Computed values

HSE06 predicts that triclinic La<sub>2</sub>W<sub>2</sub>O<sub>9</sub> has a calculated least direct gap of 4.51 eV, a calculated band gap with spin-orbit coupling of 4.49 eV and a calculated least direct gap with spin-orbit coupling of 4.49 eV. r2SCAN+U gives YMnCrO6 [P-31c] a formation energy of -2.41 eV/atom. r2SCAN gives tetragonal intermetallic TaNb<sub>2</sub>Rh [P4<sub>2</sub>/mmc, No. 131] a quadrupole coupling size (Nb) of 80.4 MHz, a highest NQR line (Nb) of 13.3 MHz, a field gradient Vzz (Rh) of -1.61 ×10²¹ V/m² and a field gradient's asymmetry (Rh) of 0.19. r2SCAN gives cubic intermetallic CaYCuGa [F-43m, No. 216] a mean Bader charge (Ca) of 1.31 e, a mean Bader charge (Y) of 1.51 e, a mean Bader charge (Cu) of -1.19 e and a mean Bader charge (Ga) of -1.63 e. SevenNet-l3i5 (machine-learned potential) predicts that K2TeO4 [I4/mmm] has a formation energy of -1.39 eV/atom. r2SCAN+rVV10 gives tetragonal La<sub>2</sub>SbN [P4/nmm, No. 129] a density of 6.40 g/cm³. r2SCAN+rVV10 with HSE06 band edges gives KI(100) [Fm-3m] on AgYTe<sub>2</sub>(001) [P-42<sub>1</sub>m] a valence offset (film less substrate) of -1.67 eV and a conduction offset (film less substrate) of 1.61 eV. r2SCAN gives orthorhombic intermetallic Ca<sub>2</sub>Pt<sub>4</sub>Zn<sub>3</sub> [Cmce, No. 64] a shear modulus of 40.9 GPa, a Young's modulus of 110 GPa, a Poisson ratio of 0.35, a density of 11.1 g/cm³, a hydrostatic bulk modulus of 120 GPa and a universal anisotropy index of 0.72. r2SCAN gives monoclinic FeNiB<sub>2</sub> (iron nickel boride) [P2<sub>1</sub>/m, No. 11] a formation energy of -0.24 eV/atom. r2SCAN + SOC predicts that tetragonal Zr<sub>2</sub>NiRuSb<sub>2</sub> (zirconium nickel ruthenium antimonide) [I-42d, No. 122] (remark: The undoped crystal's own electrons and holes change the coefficient by 10 μV/K or more up to 10¹⁸ per cm³ at 600 K and up to 10¹⁹ at 900 K, and the second set's often at heavier doping and lower temperature too. Those values, of which some even have their sign reversed, hang on the gap, and on giving electrons and holes the same relaxation time. HSE06 gives these bands a gap of 0.83 eV) has a undoped Seebeck coefficient with scattering by density of states (300 K) of 476 μV/K and a undoped Seebeck coefficient with scattering by density of states (900 K) of -173 μV/K. r2SCAN predicts that Y3NiIr2In3 [P-62m] has a width of hyperbolic range of 0.00 eV and a mean interband ε2 from 800 to 2500 nm of 38. r2SCAN+rVV10 gives rhombohedral C<sub>8</sub>H<sub>18</sub>F<sub>6</sub>O<sub>6</sub>P<sub>2</sub>S<sub>2</sub> [R-3m, No. 166] a hole mass (in the ab plane) of 22 m_e. r2SCAN gives Ca2AlNbO6 [P21/c] (at 300 K) a frequency below which heat is carried in 100 nm grains (50%) of 107 cm-1 and a frequency below which heat is carried in 100 nm grains (90%) of 373 cm-1. HSE06 predicts that tetragonal ordered Hf<sub>0.2</sub>Zr<sub>0.8</sub> [I4/m, No. 87] (remark: without LO-TO splitting) has a highest zone-center phonon frequency of 150 cm-1. MACE-MPA-0 (machine-learned potential) predicts that rhombohedral ZrNb<sub>3</sub>CrN<sub>5</sub> (zirconium niobium chromium nitride) [R3m, No. 160] (remark: without LO-TO splitting) has a highest zone-center phonon frequency of 496 cm-1. r2SCAN gives a substitutional Co impurity at the Ni site (next to 3 Al, 1 Cu, 3 Ni and 4 Ti) in trigonal intermetallic Ti<sub>2</sub>Ni<sub>3</sub>CuAl<sub>2</sub> [P3m1, No. 156] (1 in 12) a lattice constant a of 4.016 Å, a lattice constant c of 7.588 Å, a mean distance from the doped site to its 11 nearest neighbours of 2.536 Å and a change in volume per atom of -0.072 %. r2SCAN predicts that orthorhombic intermetallic SrMg<sub>4</sub>Ir [Pmma, No. 51] has a mean Bader charge (Sr) of 1.22 e, a mean Bader charge (Mg) of 0.88 e and a mean Bader charge (Ir) of -4.75 e. r2SCAN predicts that La3SiN4F [Pnma] has a shear modulus of 65 GPa and a Young's modulus of 169 GPa. r2SCAN gives hexagonal Y<sub>3</sub>IrIn<sub>3</sub>Ge<sub>2</sub> (yttrium iridium indium germanide) [P-62m, No. 189] a formation energy of -0.82 eV/atom. r2SCAN predicts that CaAl2Si2O8 [P-3c1] has a rms displacement at 298 K (O, c) of 0.085 Å and a rms displacement at 298 K (O, perpendicular to c) of 0.088 Å. r2SCAN+rVV10 gives monoclinic C<sub>7</sub>H<sub>5</sub>BrO<sub>2</sub> [P2<sub>1</sub>/c, No. 14] a nearest neighbours (H–O) of 1.02 Å, a nearest neighbours (C–H) of 1.08 Å, a nearest neighbours (C–O) of 1.23 Å, a nearest neighbours (C–C) of 1.38 Å and a nearest neighbours (C–Br) of 1.90 Å. r2SCAN gives orthorhombic intermetallic ScCoSn<sub>3</sub> [Cmmm, No. 65] a formation energy of -0.14 eV/atom. r2SCAN shifted to the HSE06 gap gives magnetoplumbite-type PbGa<sub>12</sub>O<sub>19</sub> an onset of direct absorption at 1 per μm of 4.80 eV, a calculated onset above band gap of 0.76 eV, an onset of direct absorption at 10 per μm of 5.33 eV, a direct absorption at 589 nm of 0.00 per μm and an efficiency of an ideal solar cell 0.5 μm thick by direct absorption of 0.0 %. r2SCAN+rVV10 with HSE06 band edges gives the Ga self-interstitial in chalcopyrite AgGaSe<sub>2</sub> (remark: further charges may be stable) a transition level above valence band (+1/0) of 1.42 eV and a transition level below conduction band (+1/0) of 0.01 eV.